r2SCAN predicts that triclinic Mg4ZrN4 in P-1 has an elastic stiffness C44 of 41.0 GPa, an elastic stiffness C55 of 56.5 GPa, an elastic stiffness C66 of 63.6 GPa, an elastic stiffness C14 of 1.1 GPa, an elastic stiffness C15 of 2.2 GPa and an elastic stiffness C16 of -28.0 GPa.
PBEsol predicts that tetragonal Cs2TlCl5 in I4mm has a softest optical mode frequency at q = 0 (negative if unstable) of 20.28 cm⁻¹, a mean clamped-ion dielectric constant of 2.948 and a directionally averaged long-wavelength refractive index of 1.717.
r2SCAN gives tetragonal AgGaAl4S8 in P-42m an rms vibrational amplitude of silver along a single axis at T = 0 K of 0.053 Å, an rms vibrational amplitude of gallium along a single axis at T = 0 K of 0.044 Å, an rms vibrational amplitude of aluminum along a single axis at T = 0 K of 0.053 Å and an rms vibrational amplitude of sulfur along a single axis at T = 0 K of 0.052 Å.
r2SCAN gives tetragonal Mo2CrGe in P42/mmc a T_MFA of 1890 K, a TCW of -1630 K, a spin-wave bandwidth of 519 meV and a spin-wave velocity along the fastest direction of 190 km s⁻¹.
r²SCAN+rVV10 predicts that triclinic C12H12CdCl2N4 in P-1 has an average Bader charge of Cd of 1.22 e, an average Bader charge of C of 0.23 e, an average Bader charge of N of -1.08 e, an average Bader charge of H of 0.14 e and an average Bader charge of Cl of -0.69 e.
r2SCAN gives tetragonal Zr4NiZn in I422 a Re(ε) at 633 nm of -7.7 and an ε″(633 nm) of 18.
HSE06+BSE predicts that trigonal La2Y3LuO9 in P3m1 has a 589 nm refractive index with excitonic contributions included of 2.078.
r2SCAN gives orthorhombic TaRu6In5 in Cmmm a compression modulus of 196 GPa.
r²SCAN+U predicts that Ni3Se4O10Cl2 in C2/m has a Vzz(Se) of -37.5 ×10²¹ V/m², an electric field gradient asymmetry η at the selenium nucleus of 0.45, a Vzz(Cl) of 1.69 ×10²¹ V/m², an electric field gradient asymmetry η at the chlorine nucleus of 0.49, an absolute value of eQV_zz/h at the chlorine nucleus of 3.35 MHz and a max. NQR freq. (Cl) of 1.74 MHz.
r²SCAN with HSE06's shift predicts that a-Si0.27Sb0.28Te0.1Se0.35 (remark: a learned potential made the glass; this method failed a lab check: Tauc gap, between like materials) has a calculated Tauc optical gap of 0.801 eV.
r2SCAN gives MgZn2O3 in Imm2 a total magnetic moment per atom of 0.00 μB per atom.
r2SCAN gives trigonal Ni4Cu5In3 in P3m1 a DOS near EF (about ±0.4 eV) of 0.484 states/eV per atom.
r2SCAN gives monoclinic Ba2MoO3F4 in Cc an electron DOS mass mde of 5.4 mₑ, an effective density of states for electrons at T = 300 K of 3.2e+20 cm^-3, a ΔE to next CB of 0.08 eV, a valence-band hole effective mass of 12 mₑ, a density-of-states mass md* for holes of 13 mₑ and an effective density of states in the valence band at 300 K of 1.2e+21 cm^-3.
r²SCAN+rVV10 gives Rb2CoSe2 in Ibam (at 300 K) a median mean free path of heat carriers of 13 nm, a median phonon group velocity (heat-carrying modes) of 1.5 km s⁻¹ and a thermal-conductivity-weighted median phonon lifetime of 6.3 ps.
r2SCAN gives 3R-LaCuO2 (temperature: 300 K) a median mean free path of heat carriers of 190 nm, a median phonon group velocity (heat-carrying modes) of 3.0 km s⁻¹ and a thermal-conductivity-weighted median phonon lifetime of 61 ps.
r²SCAN with spin–orbit coupling gives electrons in the conduction band of monoclinic Ba3V4O13 in C2/c (remark: The electrons are so heavy that they may hop rather than move in bands, which the calculation assumes) a Seebeck coefficient at 600 K and a carrier concentration of 1e+18 cm⁻³ of -755 μV/K, a Seebeck coefficient at 600 K and a carrier concentration of 1e+19 cm⁻³ of -557 μV/K, a Seebeck coefficient at 600 K and a carrier concentration of 1e+20 cm⁻³ of -357 μV/K and a Seebeck coefficient at 600 K and a carrier concentration of 1e+21 cm⁻³ of -148 μV/K.
r2SCAN gives GaAl2C in P3m1 a Fermi velocity (RMS average) of 6.81 10⁵ m/s, a plasma energy along the a direction of 6.01 eV, an unscreened plasma frequency along b of 6.01 eV and a plasma energy along the c direction of 1.25 eV.
r2SCAN gives YPt2Si2 in Fmmm a Vzz(Y) of 4.40 ×10²¹ V/m² and an electric field gradient asymmetry η at the yttrium nucleus of 0.37.
r2SCAN gives tetragonal Ti2IrTl in I4/mmm a volume per atom of 18.0 Å3/atom.
r²SCAN with spin–orbit coupling predicts that electrons in the conduction band of monoclinic Mg2Si5N8 in Cc has a peak thermoelectric power factor per relaxation time at 300 K of 2.7 ×10¹⁰ W/(m K² s), a peak thermoelectric power factor per relaxation time at 600 K of 7.3 ×10¹⁰ W/(m K² s) and a peak thermoelectric power factor per relaxation time at 900 K of 13 ×10¹⁰ W/(m K² s).
r2SCAN predicts that γ-TeO2 in P212121 has an average QTAIM atomic volume of Te of 17.7 Å³ and an average QTAIM atomic volume of O of 14.9 Å³.
r²SCAN+rVV10 predicts that monoclinic Rb3U2NpSe6 in C2/m has an energy above hull (E_hull) of 0.0 meV atom⁻¹, a cohesive energy (E_coh) of 4.65 eV per atom, a density of 6.22 g/cm^3 and an E_form (SOC) of -1.639 eV per atom.
r2SCAN gives hexagonal Y2Ru3Si in P63/mmc a N_4d(EF) of Y in states/(eV·Y atom) of 0.41, a N_4d(EF) of Ru in states/(eV·Ru atom) of 0.73 and a N_3p(EF) of Si in states/(eV·Si atom) of 0.28.
TM predicts that tetragonal In5GaF8 in I-4 has a calculated largest gap near EF of 2.192 eV and a calculated ε(lowest unoccupied) − ε(highest occupied) of 2.192 eV.
HSE06 with spin–orbit coupling gives electrons in the conduction band of triclinic YCuW2O8 in P-1 a peak thermoelectric power factor per relaxation time at 300 K of 9.4 ×10¹⁰ W/(m K² s), a peak thermoelectric power factor per relaxation time at 600 K of 20 ×10¹⁰ W/(m K² s) and a peak thermoelectric power factor per relaxation time at 900 K of 24 ×10¹⁰ W/(m K² s).
r²SCAN+U gives orthorhombic Mn2O(PO4)2 in Pnma an average Bader charge of Mn of 2.09 e, an average Bader charge of P of 3.88 e and an average Bader charge of O of -1.33 e.
LDA gives trigonal CsK2ScP2O8 in P-3m1 (+1.2% strain applied along the [11-20] axis) a calculated Eg^dir of 4.064 eV.
PET-OMat-S (machine-learned potential) predicts that tetragonal Zr4RuRh in P4/mmm (remark: without LO-TO splitting) has an ω_max(Γ) of 229 cm⁻¹.
r2SCAN predicts that orthorhombic Cd2(SeO3)F2 in Pnma (temperature: 300 K) has a lattice contribution to the thermal conductivity parallel to a of 1.8 W/mK, a κ_lat (b axis) of 2.2 W/mK and a κ_lat (c axis) of 1.6 W/mK.
r2SCAN gives clinopyroxene MgGeO3 in C2/c a per cent change in a-axis length for a unit-cell volume change of 1 per cent of 0.36, a Δb/b (%) per 1% ΔV/V of 0.42 and a percentage change in lattice constant c for a volume change of 1% of 0.28.
r2SCAN gives gamma-Li3BN2 an electron DOS mass mde of 1.5 mₑ, an effective density of states for electrons at T = 300 K of 4.6e+19 cm^-3, a ΔE to next CB of 0.00 eV, a valence-band hole effective mass of 2.4 mₑ, a density-of-states mass md* for holes of 12 mₑ and an effective density of states in the valence band at 300 K of 9.9e+20 cm^-3.
r²SCAN with spin–orbit coupling predicts that chalcopyrite CuGaSe2 in I-42d (remark: The undoped crystal's own electrons and holes change the coefficient by 10 μV/K or more up to 10¹⁸ per cm³ at 600 K and up to 10¹⁹ at 900 K, and the second set's often at heavier doping and lower temperature too. Those values, of which some even have their sign reversed, hang on the gap, and on giving electrons and holes the same relaxation time. r2SCAN usually makes a gap too narrow. HSE06 gives these bands a gap of 1.30 eV) has an intrinsic Seebeck coefficient along the a axis at 300 K of -731 μV/K, an intrinsic Seebeck coefficient along the a axis at 600 K of -355 μV/K, an intrinsic Seebeck coefficient along the a axis at 900 K of -228 μV/K, a thermopower S (undoped, c direction, 300 K) of -627 μV/K, a thermopower S (undoped, c direction, 600 K) of -342 μV/K and a thermopower S (undoped, c direction, 900 K) of -222 μV/K.